PBEsol gives Si: the Si(001) surface with 1 Hf, 1 N and 1 H added, and 1 Si removed, structure aa85fb an energy from the start of 0.30 eV.